Calculated properties

## C4Cr3Nb (Pm-3m)
HISS results
remark: another spin order may be lower
magnetic moment: 6.90 μB/formula unit